Computed values

* alpha-Ge, (110) slab, 12.1 Å slab, dangling bonds saturated with H: PBEsol slab thickness between the outermost non-H nuclei 9.961 angstrom, shortest distance between non-H atoms 2.441 angstrom